DFT results

We ran DFT-r2SCAN on WPt6Ag (space group P4/mmm) and found that its DOS at the Fermi level is 0.62 per eV per atom.
We ran r²SCAN+rVV10 with HSE06 band edges on H at an interstitial site in monoclinic Ba₂P₂Se₆ (barium hexaselenohypodiphosphate) (space group P2₁/c) (remark: further charges may be stable) and found that its (+/−) level relative to the valence band maximum is 1.60 eV and its (+/−) level's depth below the conduction band minimum is 1.53 eV.
When tetragonal Ca-Cu-Zn compound CaCu₂Zn₂ (space group I4/mmm) is calculated with DFT-r2SCAN, the imaginary dielectric function ε2 (interband only) at 3 eV is 3.7 and the imaginary dielectric function ε2 (interband only) at 5 eV is 4.6.
When AgNi2TeO6 (space group P1) is calculated with r²SCAN+U, the occupation n_5p per Te atom is 1.3, the band center ε_5p − E_VBM of occupied Te states is -6.23 eV, the occupation n_2p per O atom is 5.1 and the band center ε_2p − E_VBM of occupied O states is -3.57 eV.